Calculations on antifluorite Li2O (+2% equibiaxial strain in (111), other strain components zero) with PBE+D3(BJ) yield a lowest ω_opt(Γ) (< 0 if imaginary) of 434.4 cm⁻¹.
Calculations on the sodium lithium gallium telluride NaLiGa2Te4 (I-4) with DD-r2SCANH with spin-orbit coupling yield a DD-r²SCANH Eg(min. direct) − Eg(fundamental) of 0.09 eV.
Calculations on the lithium bismuth sulfide Li5BiS4 (R-3m) with r2SCAN+D4 yield a mass density of 3.37 g/cm3 and a Fermi-level density of states of 0.043 per eV per atom.
Calculations on the sodium yttrium copper oxide NaYCu2O4 (P4/mmm) with r2SCAN+rVV10 yield a total magnetic moment per atom of 0.00 Bohr magnetons per atom.
With the learned potential PET-MAD, at its own relaxed structure and not DFT's, we obtain for the cesium sodium lanthanum arsenide Cs2NaLaAs2 (Ibam) a volume V after geometry optimisation with a machine-learned force field of 38.34 A^3/atom, a formation energy ΔEf with structures relaxed and evaluated by a machine-learned interatomic potential of -0.921 eV per atom and a ML-potential decomposition energy (negative if stable, all structures relaxed with the same potential) of -1 meV atom⁻¹.
Calculations on the sodium iron oxide Na2FeO3 (P-1) with DFT (r2SCAN) yield a largest local moment of 2.97 Bohr magnetons, a μ0M of 0.00 T and an energy change from FM to the most stable non-FM ordering of -121 meV per magnetic atom.
Calculations on the uranium oxide UO3 (Pnma) with DFT (r2SCAN) yield a mass density of 8.50 g/cm3 and an atomisation energy per atom of 6.71 eV per atom. In experiments on UO3 (γ, monoclinic), the density is 8.01 g/cm³.
With DFT-PBEsol, we obtain for the beryllium tungsten oxide BeWO4 (F-43m) a lowest ω_opt(Γ) (< 0 if imaginary) of 32.78 cm⁻¹, an average high-frequency dielectric constant of 2.457, a static refractive index n(0) averaged over directions of 1.567 and a ne − no of 0.000.
Calculations on Zr3IrGa5 intermetallic (P-62m) with DFT (r2SCAN) yield a calculated bandgap energy of 0.00 eV.
With DFT-PBEsol, we obtain for body-centered cubic Na (initialized in the I-43d phase) (remark: doubtful) a ⟨dNN⟩ of 3.586 angstrom, a lattice parameter a of 4.140 angstrom and a shortest interatomic distance involving Na of 3.586 angstrom. When Na (Im-3m) is measured, a = 4.28 Å.
Calculations on Nb3Se5Br7 (P21/m) with r2SCAN+rVV10 yield a volume of 27.2 A^3/atom.
With r2SCAN+D4, we obtain for the tungsten molybdenum telluride WMo2Te6 (P-6m2) a decomposition energy ΔEd (compound minus competing phases) of 35 meV atom⁻¹.